Sr2BiV3O11 (space group P-1), (100) surface, ending in O over O, from the bulk band edges; hybrid DFT (HSE06); surface electron affinity (EA) 3.40 eV
InIr4Y5 (1 1 0) (space group P4/mmm), film thickness 9.4 Å; r2SCAN+SOC (remark: doubtful); DOS within ~0.2 eV of EF 0.613 states/eV per atom
NiBa4P (space group P2/m), fixed Ba4PtP cell; SG4; DOS within ~0.2 eV of EF 0.694 states/eV per atom
Zr2V4TaMoGe4 (space group I4mm); N12; DOS within ~0.4 eV of EF 0.568 states/eV per atom
ZrBa2O3 (space group Immm); DFT (r2SCAN); formation energy per atom -2.88 eV atom⁻¹
Pd5Pt2 (space group C2/m), -2% (001) biaxial strain; DFT (r2SCAN); maximum distance from Pd to its first-shell neighbors 2.859 angstrom; εzz (z normal to the (001) plane) 3.020 %
In8As6Te3 (space group Cm); r2SCAN+rVV10; ρ 5.67 g/cm³; decomposition energy (negative if stable) 4 meV/atom; energy of cohesion 3.14 eV atom⁻¹
film of hexagonal PtSb(10-10) on orthorhombic SrIn2O4(100); r2SCAN+rVV10 (remark: this method failed a lab check: work of separation); work of separation per unit area 1.13 J m⁻²
film of tetragonal Ta2Se(001) on cubic Lu2O3(100); r2SCAN+rVV10; shortest interatomic distance across the interface 1.97 angstrom; interfacial dipole shift 0.26 eV
InAuSrBa (space group Amm2); DFT (r2SCAN); imaginary part of the interband dielectric function at 3 eV 4.3; imaginary part of the interband dielectric function at 5 eV 5.1
Fe2NbB4 (space group Immm); DFT (r2SCAN); average volume per atom 8.7 Å^3/atom
Mo3Ta2 (space group R-3m), fixed V2Mo3 cell; r2SCAN+SOC; DOS within ~0.2 eV of EF 0.438 states/eV per atom